{"compound": "rhombohedral Sn5Te6", "space_group": "#166", "method": "Boltzmann equation in the hybrid HSE06+D3", "remark": "relaxed again to a volume 9% smaller than its try's", "off-diagonal fraction κ_OD/κ_L at 300 K from phonon Boltzmann transport at the HSE06 level [%]": 9.56, "average phonon linewidth-to-frequency ratio at 300 K from the Boltzmann transport equation with HSE06 [%]": 1.54}